Computed values

rhombohedral AgInSn (space group R3m); DFT (PBEsol); conventional cell volume (hexagonal axes, 9 atoms): 203.8 Å³; volume per atom: 22.65 Å³
Tl3AsSe3 (space group R3m); HSE06+D3; cell volume (hexagonal axes): 575.8 Å³; number of formula units Z: 3
trigonal AgAlP₂S₆ (space group P3̄1c); r2SCAN+rVV10; volume of the conventional unit cell (20 atoms): 406.0 Å³
m-LaVO₄; DFT (r2SCAN); conventional cell volume (24 atoms): 336.5 Å³; volume per atom: 14.02 Å³
orthorhombic HfCuGa₂ (space group Cmcm); hybrid DFT (HSE06); volume of the unit cell: 255.1 Å³; number of atoms in the cell: 16
orthorhombic LiTlO (space group Pmmn); r2SCAN+rVV10; unit cell volume (6 atoms): 97.62 Å³
Mn2Fe3 (space group C2/m); PET-OMat-S (machine-learned potential); conventional cell volume: 112.3 Å³; number of atoms in the cell: 10; volume per atom: 11.23 Å³
monoclinic GeSn₅N₈ (space group Pm); SevenNet-0 (machine-learned potential); unit cell volume: 232.2 Å³; number of formula units Z: 1; volume per atom: 16.59 Å³
tetragonal Cr₇Ir (space group I4/mmm); SevenNet-0 (machine-learned potential); unit cell volume: 193.9 Å³; number of formula units Z: 2; volume per atom: 12.12 Å³
tetragonal Fe (space group I4/mmm); DFT (PBEsol); conventional cell volume (2 atoms): 20.41 Å³
YbCl2 (space group Pbca); DFT (r2SCAN); volume of the conventional unit cell (24 atoms): 595.9 Å³
CoNiRh (space group I4mm); DFT (r2SCAN); cell volume: 71.64 Å³; number of formula units Z: 2